[r2SCAN] Ca2Zn2In3 (Cmcm): avg. Bader charge (Ca) = 1.38 e, avg. Bader charge (Zn) = -0.29 e, avg. Bader charge (In) = -0.72 e
[r2SCAN+rVV10] MgTiN2 (R-3m, No. 166): theoretical E_g = 0.59 eV